DFT results

crystal; symmetry; case; functional; result
ZrSc4N4; I4/m, no. 87; -; GGA-PBEsol; "wavenumber of the lowest-lying optical phonon at the Brillouin zone centre (negative if imaginary) 196.4 1/cm; phonon contribution to the basal-plane electrical resistivity at 300 K 20.10 uOhm cm; c-axis electron-phonon resistivity at 300 K 31.84 uOhm cm; electron-phonon coupling parameter 0.251; 300 K electron mean free path 9.688 nm"
Ti2MoAlN2; Imm2; at 8 GPa; GGA-PBEsol; wavenumber of the lowest-lying optical phonon at the Brillouin zone centre (negative if imaginary) 157.4 1/cm
PtPdCd2H8; C2/m, no. 12; -; HSE06 hybrid DFT; wavenumber of the lowest-lying optical phonon at the Brillouin zone centre (negative if imaginary) -98.23 1/cm
IrRbS2; R-3m, no. 166; -; PET-OMAD-S (machine-learned potential); "wavenumber of the lowest-lying optical phonon at the Brillouin zone centre (negative if imaginary) 78.96 1/cm; mean phonon thermal conductivity κ_ph at a temperature of 300 K 7.210 W m⁻¹ K⁻¹; phonon thermal conductivity perpendicular to the c-axis at 300 K 9.690 W m⁻¹ K⁻¹; lattice thermal conductivity in the c direction at 300 K 2.250 W m⁻¹ K⁻¹; directionally averaged lattice thermal conductivity at 300 K without isotope scattering 7.317 W m⁻¹ K⁻¹"
AgRb5C2O6F2; Pm, no. 6; -; r2SCAN meta-GGA; "wavenumber of the lowest-lying optical phonon at the Brillouin zone centre (negative if imaginary) -80.84 1/cm; average ε_∞ 2.427; orientationally averaged refractive index in the long-wavelength limit 1.558"
ZrPr2O2; I4/mmm, no. 139; -; MACE-MPA-0 (machine-learned potential); wavenumber of the lowest-lying optical phonon at the Brillouin zone centre (negative if imaginary) 56.46 1/cm
Zn2Cd3Se2Te3; Imm2; at 2 GPa; GGA-PBEsol; wavenumber of the lowest-lying optical phonon at the Brillouin zone centre (negative if imaginary) 25.30 1/cm
AlB2; P6/mmm, no. 191; +2.4% uniaxial strain along [11-20], other dimensions held; MACE-MPA-0 (machine-learned potential); wavenumber of the lowest-lying optical phonon at the Brillouin zone centre (negative if imaginary) 224.9 1/cm
ordered In0.8Ga0.2P; I-4, no. 82; -1.5% uniaxial strain along [100]; GGA-PBEsol; wavenumber of the lowest-lying optical phonon at the Brillouin zone centre (negative if imaginary) 75.87 1/cm
ordered GaTe0.5Se0.5; P-6m2, no. 187; +2.4% uniaxial strain along [11-20]; PET-OMAD-S+D3(BJ) (machine-learned potential); wavenumber of the lowest-lying optical phonon at the Brillouin zone centre (negative if imaginary) 25.27 1/cm
AlGa3N3As; Pm, no. 6; -; GGA-PBEsol; wavenumber of the lowest-lying optical phonon at the Brillouin zone centre (negative if imaginary) 58.39 1/cm
CsGaC2S6; R-3; -; GGA-PBEsol; wavenumber of the lowest-lying optical phonon at the Brillouin zone centre (negative if imaginary) 30.23 1/cm
MoBa3O6; C2/m, no. 12; +2% biaxial strain in the (010) plane; r2SCAN meta-GGA; "wavenumber of the lowest-lying optical phonon at the Brillouin zone centre (negative if imaginary) 65.93 1/cm; average ε_∞ 4.434; orientationally averaged refractive index in the long-wavelength limit 2.106"
In3WV4; P4/mmm, no. 123; -; MACE-MPA-0 (machine-learned potential); wavenumber of the lowest-lying optical phonon at the Brillouin zone centre (negative if imaginary) 64.45 1/cm
InZn2AgS4; I-42m, no. 121; -; PET-MAD-S 1.6 (machine-learned potential); "wavenumber of the lowest-lying optical phonon at the Brillouin zone centre (negative if imaginary) 52.83 1/cm; mean phonon thermal conductivity κ_ph at a temperature of 300 K 2.590 W m⁻¹ K⁻¹; phonon thermal conductivity perpendicular to the c-axis at 300 K 2.653 W m⁻¹ K⁻¹; lattice thermal conductivity in the c direction at 300 K 2.463 W m⁻¹ K⁻¹; directionally averaged lattice thermal conductivity at 300 K without isotope scattering 2.619 W m⁻¹ K⁻¹"
Sn2HfS5Se; Cm, no. 8; -1.5% uniaxial strain along [001]; PET-MAD-S 1.6+D3(BJ) (machine-learned potential); wavenumber of the lowest-lying optical phonon at the Brillouin zone centre (negative if imaginary) 41.62 1/cm